Calculated properties

[DFT (r2SCAN)] NiIr2F9 (P321): energy above hull = 58 meV/atom, cohesive energy = 3.95 eV/atom, states at Fermi level = 0.30 per eV per atom, unenhanced Sommerfeld coefficient = 8.4 mJ/(mol K²), density = 6.66 g/cm³, formation energy with spin-orbit coupling = -1.750 eV/atom
[DFT (r2SCAN)] Sn4AgPd3Y2 (No. 115): energy above hull = 60 meV/atom, cohesive energy = 4.28 eV/atom, states at Fermi level = 0.41 per eV per atom, unenhanced Sommerfeld coefficient = 9.7 mJ/(mol K²), density = 8.20 g/cm³, formation energy with spin-orbit coupling = -0.636 eV/atom
[DFT (r2SCAN)] La2Pt3ZnP4 (P-4m2): energy above hull = 132 meV/atom, cohesive energy = 5.06 eV/atom, states at Fermi level = 0.21 per eV per atom, unenhanced Sommerfeld coefficient = 5.0 mJ/(mol K²), density = 9.65 g/cm³, formation energy with spin-orbit coupling = -1.054 eV/atom
[r²SCAN+rVV10] CsN2H6Se (No. 63): energy above hull = 20 meV/atom, cohesive energy = 3.22 eV/atom, states at Fermi level = 0.02 per eV per atom, unenhanced Sommerfeld coefficient = 0.5 mJ/(mol K²), density = 3.29 g/cm³
[DFT (r2SCAN)] AlAuPd4 (No. 12): energy above hull = 32 meV/atom, cohesive energy = 4.34 eV/atom, states at Fermi level = 0.38 per eV per atom, unenhanced Sommerfeld coefficient = 5.28 mJ/(mol K²), density = 11.91 g/cm³, formation energy with spin-orbit coupling = -0.442 eV/atom
[PBEsol+DMFT] B2 AlRu (No. 221), -1.5% biaxial strain in the (110) plane: electronic heat capacity coefficient γ = 4.372 mJ/(mol K²)
[PBEsol+DMFT] In2Ni4Ir2BC (No. 139): electronic heat capacity coefficient γ = 13.80 mJ/(mol K²)
[DFT (r2SCAN)] Al5Zn2La (No. 71): energy above hull = 86 meV/atom, cohesive energy = 3.33 eV/atom, states at Fermi level = 0.48 per eV per atom, unenhanced Sommerfeld coefficient = 9.12 mJ/(mol K²), density = 4.50 g/cm³
[PET-OMAD-S (machine-learned potential)] TiSi4C5 (No. 119): lowest optical phonon at the zone centre (negative if imaginary) = 147.4 cm⁻¹, mean linear thermal expansion coefficient at 300 K = 1.818 10⁻⁶/K, mean Grüneisen parameter at 300 K = 0.480, heat capacity at constant pressure at 300 K = 148.8 J/(mol K), entropy at 298.15 K = 112.1 J/(mol K)
[PBEsol+DMFT] AuRh3La2 (No. 166): electronic heat capacity coefficient γ = 12.270 mJ/(mol K²)
[DFT (r2SCAN)] Zn2Sr3Ba2 (No. 65): energy above hull = 25 meV/atom, cohesive energy = 1.87 eV/atom, states at Fermi level = 1.03 per eV per atom, unenhanced Sommerfeld coefficient = 16.94 mJ/(mol K²), density = 3.70 g/cm³
[DFT (r2SCAN)] InFe4Sb12 (No. 204): energy above hull = 78 meV/atom, cohesive energy = 2.99 eV/atom, states at Fermi level = 0.21 per eV per atom, unenhanced Sommerfeld coefficient = 8.3 mJ/(mol K²), density = 7.56 g/cm³, formation energy with spin-orbit coupling = 0.052 eV/atom